{"compound": "BaLaIrO6", "space_group": "P312", "method": "r2SCAN", "V/N [Å^3/atom]": 17.4}
{"compound": "AgMnS2", "space_group": "C2/m", "method": "HSE06", "calculated band-gap energy [eV]": 0.00}
{"compound": "C12H12Cu2N2O10", "space_group": "P-1", "method": "r2SCAN+rVV10", "separation of the two highest valence bands in the VBM spin channel [eV]": 0.39}
{"compound": "KAg2GaF6", "space_group": "P21/c", "method": "r2SCAN", "V_zz(K) [×10²¹ V/m²]": -2.56, "K quadrupolar asymmetry parameter η_Q": 0.48, "magnitude of C_Q(K) [MHz]": 3.73, "frequency of the uppermost K NQR line [MHz]": 1.94, "V_zz(Ag) [×10²¹ V/m²]": -4.64, "Ag quadrupolar asymmetry parameter η_Q": 0.79}
{"compound": "RuCo2CuNiAl5", "space_group": "Amm2", "method": "r2SCAN", "crystal density [g/cm^3]": 6.526, "average distance from each atom to its closest neighbor [Å]": 2.478, "a-axis length [Å]": 2.913, "b [Å]": 4.070, "lattice parameter c [Å]": 20.43, "average distance from the Cu site to its 14 nearest neighbors [Å]": 2.679}
{"compound": "RbLuSe2", "space_group": "R-3m", "method": "HSE06", "optical permittivity ε_opt": 4.90, "refractive index n": 2.21, "n_max − n_min": 0.230, "electronic zero-frequency reflectivity R(0)": 0.143, "α_e [Å³ per formula unit]": 15.6}
{"compound": "Hf3NbV8", "space_group": "R3m", "method": "r2SCAN", "unsigned on-site spin magnetic moment (Nb, w/ SOC) [Bohr magnetons]": 0.17, "net spin moment with SOC [μB per formula unit]": 2.46}
{"compound": "SrHfVO5", "space_group": "C2/c", "method": "r2SCAN+U", "remark": "has imaginary modes", "most imaginary phonon frequency [cm-1]": -11, "max. phonon frequency [cm-1]": 865}
{"compound": "CdGa4Bi4Se", "space_group": "R3m", "system": "under an applied pressure of 4 GPa", "method": "r2SCAN", "V/N [Å^3/atom]": 29.1}
{"compound": "Ti5Ta2Nb4", "space_group": "C2/m", "method": "r2SCAN", "elastic stiffness C11 [GPa]": 168, "elastic stiffness C12 [GPa]": 111, "elastic stiffness C13 [GPa]": 117, "elastic stiffness C22 [GPa]": 178, "elastic stiffness C23 [GPa]": 110, "elastic stiffness C33 [GPa]": 166}
{"compound": "C8H18O4S4", "space_group": "C2/c", "method": "r2SCAN+rVV10", "energy above the convex hull [meV/atom]": 127, "cohesive energy of the solid [eV/atom]": 4.09, "crystal density [g/cm^3]": 1.54}
{"compound": "Mg2Pt2Ga3", "space_group": "C2/m", "method": "r2SCAN", "CIE 1976 lightness": 80, "redness (a*)": 1, "CIELAB b*": 3, "chroma in the CIE L*a*b* colour space": 3}
{"compound": "CsICl6 (11-20)", "space_group": "R-3m", "system": "film thickness 15.0 Å", "method": "HSE06", "calculated minimum direct band gap [eV]": 3.099}
{"compound": "Li3SrP2", "space_group": "C2/m", "method": "r2SCAN", "m*_DOS (electrons) [m_e]": 1.8, "effective density of states in the conduction band at 300 K [cm^-3]": 6.1e+19, "energy distance from the lowest conduction band to the next [eV]": 1.44, "m_h* [m_e]": 0.58, "DOS effective mass m*_DOS (holes) [m_e]": 0.80, "effective density of states in the valence band at 300 K [cm^-3]": 1.8e+19}
{"compound": "Sc40O60 glass", "system": "Al_i, Δμ_Al = 0 (fcc Al), ε_F = ε_VBM, site-averaged", "method": "r2SCAN", "remark": "the same calculation in HSE06 failed its lab check; a learned potential made the glass", "formation energy in charge state +3 [eV]": -9.44, "formation energy in charge state +2 [eV]": -5.68, "formation energy in charge state +1 [eV]": -2.41}
{"compound": "AgGeTe3", "space_group": "Cc", "method": "r2SCAN+rVV10", "V/N [Å^3/atom]": 30.8}
{"compound": "Nb2FeRuSb2", "space_group": "Pm", "method": "r2SCAN shifted to the HSE06 gap", "calculated absorption onset relative to the band gap [eV]": 0.90, "direct absorption edge (α = 10 μm⁻¹) [eV]": 2.18, "optical absorption coefficient for vertical transitions at a wavelength of 589 nm [per μm]": 3.7, "ideal solar conversion efficiency of a 0.5 micron thick PV cell without phonon-assisted absorption [%]": 13.8}
{"compound": "RhIrAl2", "space_group": "Fm-3m", "method": "r2SCAN", "shear modulus μ [GPa]": 113, "Young's modulus of elasticity [GPa]": 293, "Poisson's ratio": 0.29, "crystal density [g/cm^3]": 10.9, "bulk modulus of elasticity [GPa]": 233, "universal anisotropy factor A_U": 0.17}
{"compound": "Pd5Ge", "space_group": "C2/m", "method": "the RPA on the bulk modulus (on r2SCAN's orbitals)", "bulk modulus K calculated within the RPA [GPa]": 183}
{"compound": "LaCoO3 (001)", "space_group": "Pnma", "system": "film thickness 10.8 Å", "method": "HSE06", "remark": "doubtful: it includes the strain energy of another functional's geometry", "surface energy per unit area [J/m²]": 1.23}
{"compound": "Y2InSbO7", "space_group": "Imma", "system": "evaluated at temperature T = 300 K", "method": "r2SCAN", "lattice contribution to the thermal conductivity along a within one grain of size 100 nm [W m⁻¹ K⁻¹]": 1.9, "lattice contribution to the thermal conductivity along b within one grain of size 100 nm [W m⁻¹ K⁻¹]": 2.4, "lattice thermal conductivity along the c axis within a single 100 nm grain [W m⁻¹ K⁻¹]": 1.9}
{"compound": "YSc5Ga6O18", "space_group": "P3", "method": "r2SCAN", "ΔE_mix vs. P63cm YGaO3 and P63cm ScGaO3 [meV/atom]": 2.224}
{"compound": "Rh2SnSb", "space_group": "Pmn21", "method": "r2SCAN", "CIE 1976 lightness": 77, "redness (a*)": 0.00, "CIELAB b*": 5, "chroma in the CIE L*a*b* colour space": 5}
{"compound": "CrMn2FeN", "space_group": "P4/mmm", "method": "r2SCAN", "V_zz(Cr) [×10²¹ V/m²]": -10.0, "Cr quadrupolar asymmetry parameter η_Q": 0.00, "magnitude of C_Q(Cr) [MHz]": 36.3, "frequency of the uppermost Cr NQR line [MHz]": 18.1, "V_zz(Mn) [×10²¹ V/m²]": -5.67, "Mn quadrupolar asymmetry parameter η_Q": 0.17}